Simulation summary

When mobile electrons in HfZnPN (R$\bar{3}$m) is calculated with HSE06 + SOC, the peak relaxation-time-normalized power factor at 300 K is 14 ×10¹⁰ W/(m K² s), the peak relaxation-time-normalized power factor at 600 K is 29 ×10¹⁰ W/(m K² s) and the peak relaxation-time-normalized power factor at 900 K is 42 ×10¹⁰ W/(m K² s).

When holes in Ag$_2$GeS$_3$ (Cc) is calculated with HSE06 + SOC, the peak relaxation-time-normalized power factor at 300 K is 14 ×10¹⁰ W/(m K² s), the peak relaxation-time-normalized power factor at 600 K is 24 ×10¹⁰ W/(m K² s) and the peak relaxation-time-normalized power factor at 900 K is 32 ×10¹⁰ W/(m K² s).

We ran r2SCAN + SOC on holes in In$_2$AlF$_9$ (P321) and found that its peak relaxation-time-normalized power factor at 300 K is 28 ×10¹⁰ W/(m K² s), its peak relaxation-time-normalized power factor at 600 K is 31 ×10¹⁰ W/(m K² s) and its peak relaxation-time-normalized power factor at 900 K is 30 ×10¹⁰ W/(m K² s).

When holes in Ca$_2$Sn$_3$O$_8$ (C2/m) is calculated with r2SCAN + SOC (remark: The holes are so heavy that they may hop rather than move in bands, which the calculation assumes), the peak relaxation-time-normalized power factor at 300 K is 15 ×10¹⁰ W/(m K² s), the peak relaxation-time-normalized power factor at 600 K is 21 ×10¹⁰ W/(m K² s) and the peak relaxation-time-normalized power factor at 900 K is 23 ×10¹⁰ W/(m K² s).

We ran HSE06 + SOC on mobile electrons in Ba$_2$RhTeO$_6$ (R$\bar{3}$m) and found that its peak relaxation-time-normalized power factor at 300 K is 14 ×10¹⁰ W/(m K² s), its peak relaxation-time-normalized power factor at 600 K is 17 ×10¹⁰ W/(m K² s) and its peak relaxation-time-normalized power factor at 900 K is 21 ×10¹⁰ W/(m K² s).

We ran r2SCAN + SOC on mobile electrons in beta-MoSi$_2$ (remark: The undoped crystal's own electrons and holes change the coefficient by 10 μV/K or more up to 10¹⁹ per cm³ at 300 K, up to 10²⁰ at 600 K and up to 10²⁰ at 900 K, and the second set's often at heavier doping and lower temperature too. Those values, of which some even have their sign reversed, hang on the gap, and on giving electrons and holes the same relaxation time. HSE06 gives these bands a gap of 0.54 eV) and found that its peak relaxation-time-normalized power factor at 300 K is 7.6 ×10¹⁰ W/(m K² s), its peak relaxation-time-normalized power factor at 600 K is 18 ×10¹⁰ W/(m K² s) and its peak relaxation-time-normalized power factor at 900 K is 27 ×10¹⁰ W/(m K² s).

When holes in MgZrN$_2$ (Pnma) is calculated with r2SCAN + SOC, the maximum PF/τ at 600 K with a Seebeck coefficient of at least 100 μV/K in magnitude is 16 ×10¹⁰ W/(m K² s) and the maximum PF/τ at 900 K with a Seebeck coefficient of at least 100 μV/K in magnitude is 36 ×10¹⁰ W/(m K² s).

When holes in Rb$_2$AgVS$_4$ (Fddd) is calculated with HSE06 + SOC, the peak relaxation-time-normalized power factor at 300 K is 12 ×10¹⁰ W/(m K² s), the peak relaxation-time-normalized power factor at 600 K is 28 ×10¹⁰ W/(m K² s) and the peak relaxation-time-normalized power factor at 900 K is 41 ×10¹⁰ W/(m K² s).